DFT results

B-Nb$_2$O$_5$ (C2/c, no. 15), substitutional silicon impurity at the niobium site by r²SCAN with HSE06 band edges -> emission bandwidth at 300 K for electron capture by a center of charge 0 0.59 eV
Ca$_2$B$_6$O$_{11}$ (P2$_1$/c, no. 14), substitutional lithium impurity at the calcium site, Wyck. 4e, frac. coords [0.42, 0.16, 0.64] by r²SCAN with HSE06 band edges (remark: further charges may be stable) -> emission bandwidth at 300 K for electron capture by a center of charge 0 0.96 eV
chalcopyrite CuGaS2 (I-42d), Tm on Cu's site by r²SCAN with HSE06 band edges (remark: further charges may be stable) -> emission linewidth at 300 K for hole capture by the 0 charge state 0.41 eV
AgCuCdSiTe4 (I-4), In on Cd's site by r²SCAN+rVV10 with HSE06 band edges -> emission linewidth at 300 K for hole capture by the 0 charge state 0.25 eV
AlSiSe$_3$ (P$\bar{3}$1m, no. 162), substitutional arsenic impurity at the selenium site by r²SCAN+rVV10 with HSE06 band edges -> emission bandwidth at 300 K for electron capture by a center of charge 0 0.42 eV
scheelite-type KTcO4 (I41/a), W on Tc's site by r²SCAN with HSE06 band edges (remark: further charges may be stable) -> emission bandwidth at 300 K for electron capture by a center of charge 0 0.56 eV
anti-CdCl2-type Cs$_2$O (R$\bar{3}$m, no. 166), vacancy on the cesium sublattice by r²SCAN+rVV10 with HSE06 band edges -> emission bandwidth at 300 K for electron capture by a center of charge 0 0.41 eV
Al$_{17}$O$_{21}$N$_3$ (P1, no. 1), substitutional iron impurity at the aluminum site, crystallographic site 1a located at 0.0, 1.0, 0.51 by r²SCAN with HSE06 band edges -> emission bandwidth at 300 K for electron capture by a center of charge 0 0.71 eV
stannite Ag2CdGeSe4 (I-42m), Sb on Ge's site by r²SCAN+rVV10 with HSE06 band edges -> emission linewidth at 300 K for hole capture by the 0 charge state 0.29 eV
Al2O3 (Pbcn), O vacancy, site 4c at 0 0.95 0.25 by r²SCAN with HSE06 band edges (remark: further charges may be stable) -> emission linewidth at 300 K for hole capture by the +1 charge state 0.90 eV
SrSi$_7$P$_{10}$ (P1, no. 1), antisite phosphorus on the silicon sublattice, crystallographic site 1a located at 0.67, 0.38, 0.17 by r²SCAN with HSE06 band edges (remark: further charges may be stable) -> emission linewidth at 300 K for hole capture by the -1 charge state 0.30 eV
Sr$_2$P$_2$S$_6$ (P2$_1$/c, no. 14), substitutional arsenic impurity at the sulfur site, Wyck. 4e, frac. coords [0.28, 0.69, 0.96] by r²SCAN with HSE06 band edges -> emission bandwidth at 300 K for electron capture by a center of charge 0 0.44 eV